Calculated properties

| Compound | Symmetry | Theory | Result |
|---|---|---|---|
| pyrite-type zinc disulfide | - | BLYP | volume of the unit cell 232.2 Å³; number of formula units Z 4; volume per atom 19.35 Å³ |
| LiZn₄PBi₂ | P4/mmm | PET-MAD-S 1.6 (machine-learned potential) | volume of the unit cell 218.3 Å³; number of atoms in the cell 8 |
| La₃FeSn | P4mm | r2SCAN | volume of the unit cell 144.3 Å³; number of formula units Z 1; volume per atom 28.87 Å³ |
| tantalum disilicide | I4/mmm | optB88-vdW | volume of the unit cell 90.41 Å³; number of formula units Z 2; volume per atom 15.07 Å³ |
| Ge₂ZrTiO₈ | C222 | r²SCAN+D3(BJ) | volume of the unit cell (24 atoms) 278.3 Å³ |
| LaIn₃ | Pm3̄m | vdW-DF-cx | volume of the unit cell (Z = 1) 106.0 Å³ |
| Ti₂CSe | P6₃/mmc | r2SCAN | volume of the unit cell (Z = 2) 107.4 Å³ |
| Al₂SiO₅ | C2/c | PBEsol | volume of the unit cell (32 atoms) 271.9 Å³ |
| ScTiO₃ | R3̄c | PBEsol | volume of the unit cell (hexagonal axes) 319.6 Å³; number of formula units Z 6 |
| Sn₃Ge₃Si₄ | Cm | PET-MAD-S 1.6 (machine-learned potential) | volume of the unit cell 504.7 Å³; number of formula units Z 2; volume per atom 25.23 Å³ |
| InGa₂AlO₆ | R3 | SevenNet-0 (machine-learned potential) | volume of the unit cell (hexagonal axes) 312.1 Å³; number of formula units Z 3 |
| Li₃Au | Fm3̄m | MS2 | volume of the unit cell 243.3 Å³; number of atoms in the cell 16 |
| NiHf₂O₅ | Cmcm | r²SCAN+U | volume of the unit cell (Z = 4) 365.4 Å³ |
| Pb₂SeTe | P4/nmm | LDA | volume of the unit cell 240.1 Å³; number of formula units Z 2 |
| YCu₂GeAs | I4mm | r2SCAN | volume of the unit cell 169.9 Å³; number of atoms in the cell 10 |
| La₂BiAlO₆ | P4/mmm | PET-OMat-S (machine-learned potential) | volume of the unit cell 144.9 Å³; number of formula units Z 1 |
| SrAg₅ | F4̄3m | r2SCAN | volume of the unit cell (Z = 4) 500.8 Å³ |
| Cr₃B₄ | Immm | r²SCAN+D4 | volume of the unit cell 111.4 Å³; number of formula units Z 2; volume per atom 7.960 Å³ |
| Cu₂HgTe₂ | Pmmn | PET-OMat-S (machine-learned potential) | volume of the unit cell 226.5 Å³; number of atoms in the cell 10 |
| Sc₂HfCu₂ | P3̄m1 | PET-MAD-S 1.6 (machine-learned potential) | volume of the unit cell 96.29 Å³; number of atoms in the cell 5 |
| hafnium nitride | P6₃mc | PET-OMat-S (machine-learned potential) | volume of the unit cell (4 atoms) 59.03 Å³ |
| TiNbGe | P6̄2m | r2SCAN | volume of the unit cell 148.0 Å³; number of formula units Z 3; volume per atom 16.45 Å³ |
| Hf₄InN₂ | Cmcm | r2SCAN | volume of the unit cell (28 atoms) 443.8 Å³ |
| diplatinum silicide | I4/mmm | optB86b-vdW | volume of the unit cell 93.60 Å³; number of atoms in the cell 6 |